DFT results

Crystal, Space group, Functional, Result
tetragonal V2CuK2O7, "P-421m, No. 113", r²SCAN+rVV10, volume of the conventional unit cell 389.0 Å³; number of formula units Z 2
Ti5MoGa2, P-4m2, r2SCAN, cell volume 127.3 Å³; number of formula units Z 1
tetragonal CdHg2CaF6, "P4/nmm, No. 129", PBEsol, cell volume 305.4 Å³; number of formula units Z 2
monoclinic BaKB5O9, "P21/c, No. 14", r²SCAN+rVV10, conventional cell volume (Z = 4) 776.3 Å³; volume per atom 12.13 Å³
tetragonal Zn4AgBa5, "P4/mmm, No. 123", WC, unit cell volume (Z = 1) 300.6 Å³
WO3, P21/c, HSEsol, unit-cell volume 659.0 Å³; number of formula units Z 12
orthorhombic NbTaP2, "Pmm2, No. 25", PBEsol, volume of the conventional unit cell 124.0 Å³; number of formula units Z 2
Ca2SnTe3, Immm, MACE-MPA-0 (machine-learned potential), unit cell volume (12 atoms) 398.0 Å³